Computed values

Fe1 Pd6 Pt2 (P42/mnm, No. 136); r2SCAN; formation energy relative to the convex hull 0.0 meV per atom; cohesive energy E_c 4.65 eV atom⁻¹; electronic density of states at the Fermi level N(E_F) 0.73 per eV per atom; unrenormalised electronic heat capacity coefficient 15.57 mJ/(mol K²); volumetric mass density 13.55 g cm⁻³; formation energy per atom including spin-orbit coupling -0.130 eV atom⁻¹
Pd3 Sr1 (R-3m, No. 166); r2SCAN; formation energy relative to the convex hull 0.0 meV per atom; cohesive energy E_c 4.06 eV atom⁻¹; electronic density of states at the Fermi level N(E_F) 0.82 per eV per atom; unrenormalised electronic heat capacity coefficient 7.72 mJ/(mol K²); volumetric mass density 8.73 g cm⁻³
amorphous silicon barium oxide (Si0.91Ba0.09O1.91); r²SCAN+rVV10 (remark: a learned potential made the glass); vibrational entropy S_vib at 300 K 1.84 k_B per atom; energy of zero-point motion 101 meV per atom
O1 Po1 Tl4 (P21/m, No. 11); r²SCAN+rVV10; formation energy relative to the convex hull 42 meV per atom; cohesive energy E_c 2.87 eV atom⁻¹; electronic density of states at the Fermi level N(E_F) 0.019 per eV per atom; unrenormalised electronic heat capacity coefficient 0.24 mJ/(mol K²); volumetric mass density 9.38 g cm⁻³; formation energy per atom including spin-orbit coupling -0.341 eV atom⁻¹